Calculated properties

formula	symmetry	method	result
Ca$_{2}$TiO$_{4}$	No. 139	TASK	hole conductivity effective mass (directional harmonic mean) 1.476 m₀
Ga7BN8	Cm	r2SCAN	Ga RMS displacement per axis at 298 K 0.057 Å; B RMS displacement per axis at 298 K 0.066 Å; N RMS displacement per axis at 298 K 0.060 Å
PdCu$_{7}$	No. 65	r2SCAN	mean formation energy of a set of vacancies 1.15 eV
NdPmBr3	C2/m	r²SCAN+rVV10 shifted to the HSE06 gap	real part of the refractive index at 589 nm with the electric field 57° off the a axis 2.31; n at 589 nm along the indicatrix axis 29° from the crystallographic c axis 2.45; real part of the refractive index for E ∥ b at 589 nm 3.85